Simulation summary

crystal	symmetry	functional	result
hexagonal Al3AuGe2Y3	P-62m	r²SCAN	interband imaginary permittivity ε″ at 3 eV 17; interband imaginary permittivity ε″ at 5 eV 7.2
W6MoCr	Cmmm	r²SCAN	interband imaginary permittivity ε″ at 3 eV 21; interband imaginary permittivity ε″ at 5 eV 23
monoclinic In2MgSn6	C2/m	r²SCAN	interband imaginary permittivity ε″ at 0.5 eV 11; interband imaginary permittivity ε″ at 0.75 eV 15; interband imaginary permittivity ε″ at 1 eV 18; interband imaginary permittivity ε″ at 1.25 eV 21; interband imaginary permittivity ε″ at 1.5 eV 19; interband imaginary permittivity ε″ at 2 eV 17
cubic AlHf2Mo	Fm-3m	r²SCAN	interband imaginary permittivity ε″ at 3 eV 23; interband imaginary permittivity ε″ at 5 eV 8.0
monoclinic Ca2Ge2Ru	C2/m	r²SCAN	interband imaginary permittivity ε″ at 3 eV 10; interband imaginary permittivity ε″ at 5 eV 6.2
La2Ir2AsPO2	P4mm	r²SCAN	interband imaginary permittivity ε″ at 0.5 eV 0.27; interband imaginary permittivity ε″ at 0.75 eV 3.4; interband imaginary permittivity ε″ at 1 eV 4.1; interband imaginary permittivity ε″ at 1.25 eV 6.0; interband imaginary permittivity ε″ at 1.5 eV 6.6; interband imaginary permittivity ε″ at 2 eV 4.7
LaCuGa2	Cmcm	r²SCAN	interband imaginary permittivity ε″ at 0.5 eV 22; interband imaginary permittivity ε″ at 0.75 eV 52; interband imaginary permittivity ε″ at 1 eV 44; interband imaginary permittivity ε″ at 1.25 eV 27; interband imaginary permittivity ε″ at 1.5 eV 34; interband imaginary permittivity ε″ at 2 eV 29
monoclinic Ag2Ga4Y3	C2/m	r²SCAN	interband imaginary permittivity ε″ at 3 eV 12; interband imaginary permittivity ε″ at 5 eV 8.9
orthorhombic AuGa2SnSr	Imm2	r²SCAN	interband imaginary permittivity ε″ at 3 eV 16; interband imaginary permittivity ε″ at 5 eV 5.0
orthorhombic La3S2Sb	Immm	r²SCAN+rVV10	interband imaginary permittivity ε″ at 3 eV 5.9; interband imaginary permittivity ε″ at 5 eV 5.6
cubic AgAu7	Fm-3m	r²SCAN	interband imaginary permittivity ε″ at 3 eV 7.7; interband imaginary permittivity ε″ at 5 eV 4.4
Y2RhAu	P4/mmm	r²SCAN	interband imaginary permittivity ε″ at 3 eV 7.8; interband imaginary permittivity ε″ at 5 eV 10
orthorhombic MoVW6	Cmmm	r²SCAN	interband imaginary permittivity ε″ at 0.5 eV 24; interband imaginary permittivity ε″ at 0.75 eV 25; interband imaginary permittivity ε″ at 1 eV 31; interband imaginary permittivity ε″ at 1.25 eV 34; interband imaginary permittivity ε″ at 1.5 eV 32; interband imaginary permittivity ε″ at 2 eV 24
trigonal Cu3Ir2Sc4	P-3m1	r²SCAN	interband imaginary permittivity ε″ at 0.5 eV 89; interband imaginary permittivity ε″ at 0.75 eV 56; interband imaginary permittivity ε″ at 1 eV 38; interband imaginary permittivity ε″ at 1.25 eV 33; interband imaginary permittivity ε″ at 1.5 eV 23; interband imaginary permittivity ε″ at 2 eV 17
hexagonal Ca5Sb3	P6_3/mcm	r²SCAN+rVV10	interband imaginary permittivity ε″ at 0.5 eV 1.2; interband imaginary permittivity ε″ at 0.75 eV 1.4; interband imaginary permittivity ε″ at 1 eV 3.3; interband imaginary permittivity ε″ at 1.25 eV 3.2; interband imaginary permittivity ε″ at 1.5 eV 5.0; interband imaginary permittivity ε″ at 2 eV 6.1
trigonal Al2DySi2	P-3m1	r²SCAN	interband imaginary permittivity ε″ at 0.5 eV 8.1; interband imaginary permittivity ε″ at 0.75 eV 12; interband imaginary permittivity ε″ at 1 eV 19; interband imaginary permittivity ε″ at 1.25 eV 18; interband imaginary permittivity ε″ at 1.5 eV 16; interband imaginary permittivity ε″ at 2 eV 15
Ta2Pd4Pt	C2/m	r²SCAN	interband imaginary permittivity ε″ at 0.5 eV 28; interband imaginary permittivity ε″ at 0.75 eV 27; interband imaginary permittivity ε″ at 1 eV 23; interband imaginary permittivity ε″ at 1.25 eV 24; interband imaginary permittivity ε″ at 1.5 eV 24; interband imaginary permittivity ε″ at 2 eV 24
monoclinic AgPdSe3	C2/m	r²SCAN	interband imaginary permittivity ε″ at 3 eV 7.0; interband imaginary permittivity ε″ at 5 eV 6.0
tetragonal Ag3Ba2Ga4Mg	P-4m2	r²SCAN	interband imaginary permittivity ε″ at 3 eV 7.1; interband imaginary permittivity ε″ at 5 eV 4.9
NiPd4AlAs	P4/mmm	r²SCAN	interband imaginary permittivity ε″ at 0.5 eV 18; interband imaginary permittivity ε″ at 0.75 eV 42; interband imaginary permittivity ε″ at 1 eV 63; interband imaginary permittivity ε″ at 1.25 eV 83; interband imaginary permittivity ε″ at 1.5 eV 45; interband imaginary permittivity ε″ at 2 eV 21